DFT results

Mg3HfO5 (Cmcm) was studied in DFT (r2SCAN), where its unit-cell volume (Z = 4) equals 356.8 Å³ and its volume per atom equals 9.910 Å³.

TiSiO4 (I-4) was studied in rigid-ion Morse (force field), where its unit-cell volume (Z = 2) equals 240.2 Å³ and its volume per atom equals 20.02 Å³.

HfZrWN3 (P3m1) was studied in SevenNet-l3i5 (machine-learned potential), where its unit-cell volume equals 68.84 Å³ and its number of formula units Z equals 1.

Within r²SCAN+U, Gd2Ni2O5 (R32) is found to have a unit-cell volume (hexagonal axes, Z = 21) of 2476 Å³.

WC (Cmcm) was studied in DFT (LDA), where its unit-cell volume (8 atoms) equals 86.94 Å³ and its volume per atom equals 10.87 Å³.

Within EAM (force field), Co2Pt2Ni3 (C2/m) is found to have a unit-cell volume (Z = 2) of 168.5 Å³.

Within PET-OMat-S (machine-learned potential), ScSn2 (I41/amd) is found to have a unit-cell volume of 572.0 Å³, a number of formula units Z of 8 and a volume per atom of 23.83 Å³.

Within WC, Sc4O3 (I4/mmm) is found to have a unit-cell volume (14 atoms) of 175.8 Å³ and a volume per atom of 12.56 Å³.

Within PBEsol+D3(BJ), Si3C (P-4m2) is found to have a unit-cell volume (4 atoms) of 56.98 Å³ and a volume per atom of 14.24 Å³.

AgCrSnSe3 (Cmcm) was studied in DFT (r2SCAN), where its unit-cell volume equals 567.6 Å³ and its number of formula units Z equals 4.

Within PET-OMat-S (machine-learned potential), FeCu (P4/mmm) is found to have a unit-cell volume of 23.64 Å³ and a number of atoms in the cell of 2.

Within DFT-PBEsol, Ti4VBi2 (I4/mcm) is found to have a unit-cell volume (Z = 4) of 550.8 Å³.